{"formula": "La4GeAsTe2", "sg": "P2/m", "case": "(010) biaxial strain, ε_∥ = +1%, ε_⊥ = 0", "xc": "PBEsol", "density of electronic states g(E) within roughly 0.2 eV on either side of the Fermi level [states/eV per atom]": 0.343, "E_strain [meV per atom]": 2.776, "average in-plane stress (σ_xx + σ_yy)/2 (tensile > 0) [GPa]": 1.401}
{"formula": "RuZn4Cd2", "sg": "I4/mmm", "xc": "HSE06", "formation energy from the elements [eV atom⁻¹]": 0.0}
{"formula": "WMoS3Se", "sg": "Pmn21", "case": "sheet, 2 layers", "xc": "r²SCAN+rVV10", "remark": "doubtful", "surface electron affinity χ [eV]": 4.5}
{"formula": "monoclinic ZrO2", "sg": "P21/c", "case": "Mg on Zr's site next to Mg on Zr's site", "xc": "HSE06", "remark": "shallow levels aren't counted", "q_min (most negative stable charge) [e]": -4}